Calculated properties

[PET-OMat-S (machine-learned potential)] layered perovskite Sr2MoO4: volume of the conventional unit cell (14 atoms) = 209.0 Å³
[r2SCAN+rVV10] RbCaScCl6 in P-31c, No. 163: conventional cell volume = 558.2 Å³, number of atoms in the cell = 18, volume per atom = 31.01 Å³
[PET-OMat-S (machine-learned potential)] Ba2TiRuO6 in P4/mmm: volume of the conventional unit cell (10 atoms) = 131.6 Å³
[r2SCAN meta-GGA] B4P3N in P-43m, No. 215: unit-cell volume (8 atoms) = 81.10 Å³, volume per atom = 10.14 Å³
[r2SCAN meta-GGA] Ti3RhGa2 in P4/mmm: cell volume V (Z = 1) = 92.10 Å³
[rVV10] SOF2 (thionyl fluoride) in P1, No. 1 (remark: doubtful): cell volume V = 66.54 Å³, number of atoms in the cell = 4
[AM05] ordered AlAs0.5Sb0.5 in Cm, No. 8: unit cell volume = 422.5 Å³, number of atoms in the cell = 16, volume per atom = 26.41 Å³
[DFT (PBE)] NaTiMnH6 in F-43m, No. 216: volume of the unit cell = 256.0 Å³, number of formula units Z = 4
[r2SCAN meta-GGA] Rh6Ga5 in I4/mmm, No. 139: unit-cell volume (22 atoms) = 299.2 Å³, volume per atom = 13.60 Å³
[HSE06 hybrid DFT] Y2LuSc3Pd6 in Immm, No. 71: unit cell volume (24 atoms) = 470.8 Å³
[HSE06 hybrid DFT] Ti2Fe2Rh2AlGa in P-4m2, No. 115: unit cell volume = 103.4 Å³, number of formula units Z = 1
[r2SCAN meta-GGA] MgGa2As2 in R-3m, No. 166: cell volume (hexagonal axes, Z = 3) = 318.0 Å³
[DFT (PBEsol)] Mn3PdAs in P-4m2, No. 115: conventional cell volume (5 atoms) = 88.70 Å³
[DFT (PBEsol)] Be4Te3O in Amm2, No. 38: unit cell volume (16 atoms) = 296.1 Å³
[DFT (PBEsol)] GaSeS in P1, No. 1: unit cell volume (Z = 2) = 136.9 Å³
[r2SCAN meta-GGA] NaNbO3 (sodium niobate) in Im-3, No. 204: conventional cell volume (40 atoms) = 472.8 Å³
[DFT (PBEsol)] KNa2SbS4 in I-42m, No. 121: conventional cell volume = 389.0 Å³, number of atoms in the cell = 16
[r2SCANh] La2Be2O5 (lanthanum beryllate) in C2/c, No. 15: unit cell volume (Z = 4) = 409.0 Å³, volume per atom = 11.36 Å³
[PET-OMat-S (machine-learned potential)] BaPdZn2Si in I4mm, No. 107: conventional cell volume = 213.0 Å³, number of atoms in the cell = 10, volume per atom = 21.30 Å³
[SOGGA] VRuCo2 in P4/mmm, No. 123: cell volume (4 atoms) = 45.20 Å³
[DFT (PBEsol)] KTcBr6 in R-3, No. 148: unit cell volume (hexagonal axes, 24 atoms) = 733.7 Å³
[DFT-LDA] BiSbTe3 in R3m: unit cell volume (hexagonal axes) = 483.7 Å³, number of atoms in the cell = 15, volume per atom = 32.25 Å³
[SevenNet-l3i5 (machine-learned potential)] Ni7Ge2Si2 in P3m1, No. 156: volume of the conventional unit cell (11 atoms) = 132.3 Å³, volume per atom = 12.02 Å³
[DFT (PBEsol)] Al2ScSn in P4/mmm: cell volume (Z = 1) = 75.60 Å³